r²SCAN+U and HSE06 run on Bi2FeTiO6 in P1 finished: strongest infrared line wavenumber = 376 1/cm, I_IR of the strongest band = 1214 km/mol, total infrared intensity = 12329 km/mol, wavenumber of the highest-lying longitudinal polar phonon = 692 1/cm
DFT (r2SCAN) run on Ba8GaGe2 in No. 12 (remark: metallic, and in good metals electrons carry most of the heat) finished: bulk-to-shear modulus ratio = 1.64, compressional wave velocity = 2.55 km s⁻¹, shear sound velocity = 1.48 km s⁻¹, mean sound velocity v_m = 1.64 km s⁻¹, T_Debye = 140 K, minimum phonon thermal conductivity = 0.25 W/mK
r²SCAN shifted to the HSE06 gap run on AsBO5Ra in No. 152 finished: photon energy at which the direct absorption coefficient reaches 1 μm⁻¹ = 6.36 eV, calculated absorption onset relative to the band gap = 0.66 eV, photon energy at which the direct absorption coefficient reaches 10 μm⁻¹ = 7.16 eV, coefficient of direct absorption for 589 nm light = 0.00 per μm, maximum theoretical PV efficiency for a 0.5-micrometer-thick absorber (direct absorption only) = 0.0 %
hybrid DFT (HSE06) run on AlCs3P2 in No. 14 finished: calculated energy band gap = 1.81 eV
DFT (r2SCAN) run on Al3HfZr5 in No. 193 finished: imaginary dielectric function ε_2 (interband only) at 3 eV = 20, imaginary dielectric function ε_2 (interband only) at 5 eV = 8.0
DFT (r2SCAN) run on B2BeFe5 (102) surface in No. 140 finished: surface energy per unit area = 2.71 J m⁻²
DFT (r2SCAN) run on AlZn2 in No. 164 finished: plasma energy ħω_p = 9.44 eV, root-mean-square Fermi velocity = 14.1 ×10⁵ m/s, bulk resistivity × electron mean free path = 8.21 ×10⁻¹⁶ Ω m², minimum plasma frequency = 9.28 eV, maximum plasma energy ħω_p = 9.74 eV, ρ_0λ along the best axis = 7.83 ×10⁻¹⁶ Ω m²
DFT (PBEsol) run on PdPt5Ta4 in No. 38 finished: v_L (polycrystal) = 4.610 km s⁻¹, polycrystalline transverse sound velocity = 2.423 km s⁻¹, Debye temperature from elastic constants = 322.1 K
r²SCAN + SOC run on Mg2HgS3 in Fdd2, holes finished: thermoelectric power at 900 K and a carrier density of 1e+18 cm⁻³ = 762 μV/K, thermoelectric power at 900 K and a carrier density of 1e+19 cm⁻³ = 564 μV/K, thermoelectric power at 900 K and a carrier density of 1e+20 cm⁻³ = 366 μV/K, thermoelectric power at 900 K and a carrier density of 1e+21 cm⁻³ = 174 μV/K
DFT (r2SCAN) run on Mg9Si5 in No. 167 finished: incompressibility = 62 GPa
r²SCAN with HSE06 band edges run on O20Sn9Ti in No. 12, Cl replacing O, crystallographic site 4i, (x, y, z) = (0.06, 0, 0.25) (remark: further charges may be stable) finished: (0/+) thermodynamic transition level above the valence band edge = 2.87 eV
DFT (r2SCAN) run on Ba2FO3Y (100) surface in No. 129, 6.5 Å slab finished: surface ionisation energy = 3.62 eV
r²SCAN0 run on orthorhombic elemental iodine finished: calculated E_g^dir = 2.98 eV; vs expt.: band gap = 1.3 eV
DFT (r2SCAN) run on NaNd2RuO6 in P21/c finished: VB1–VB2 splitting in the spin channel of the VBM = 0.04 eV
DFT (r2SCAN) run on Sr2WO5 in C2/c finished: average electron effective mass = 0.92 m_0
DFT (PBEsol) run on As4HgIn4Te in No. 160 finished: ΔE_f = -0.17 eV/atom
DFT (r2SCAN) run on Pd(001) contact on GaAs(001) with Ga replaced by Sn at the interface, 0.78 × 10¹⁴ atoms per square centimeter (remark: the reference site may not be converged; an idealized interface; this method failed its lab check on Si and Ge) finished: interfacial segregation energy relative to bulk GaAs = -1.06 eV
DFT (r2SCAN) run on Al3Ca2Zn5 in No. 72 finished: wavelength of the dip in R(λ) = 440 nm, minimum reflectance of the dip = 49 %
DFT (r2SCAN) run on Cu2Ga3Mg2 in No. 12 finished: imaginary dielectric function ε_2 (interband only) at 0.5 eV = 47, imaginary dielectric function ε_2 (interband only) at 0.75 eV = 57, imaginary dielectric function ε_2 (interband only) at 1 eV = 44, imaginary dielectric function ε_2 (interband only) at 1.25 eV = 33, imaginary dielectric function ε_2 (interband only) at 1.5 eV = 27, imaginary dielectric function ε_2 (interband only) at 2 eV = 27
DFT (r2SCAN) run on AuCo3Si6 in No. 166 finished: volume-normalized absorption cross section of a small nanosphere in water (400–700 nm) = 17 μm²/μm³, volume-normalized absorption cross section of a small nanosphere in water (700–1350 nm) = 6.7 μm²/μm³
DFT (r2SCAN) run on MgZr2N in R3m, (11-20) surface, 4.9 Å film finished: surface energy per unit area = 1.69 J m⁻²
hybrid DFT (HSE06) run on tetragonal tin(II) oxide, complex formed by Ga replacing Sn and F replacing O finished: complex binding energy (isolated defects minus complex) for p-type limit, E_F = E_v = 0.48 eV, complex binding energy (isolated defects minus complex) for E_F = E_v + E_g/2 = 0.45 eV, complex binding energy (isolated defects minus complex) for n-type limit, E_F = E_c = 0.45 eV, complex binding energy (isolated defects minus complex) for neutral pair from neutral constituents = 0.83 eV
r²SCAN+rVV10 run on Br10OsY6 in No. 2 finished: distance between the nearest yttrium and osmium atoms = 2.53 Å, distance between the nearest yttrium and bromine atoms = 2.76 Å
DFT (r2SCAN) run on Al2Zr3 (101) surface in No. 136, top layer ZrAl, then Zr finished: E_vac − E_F = 3.90 eV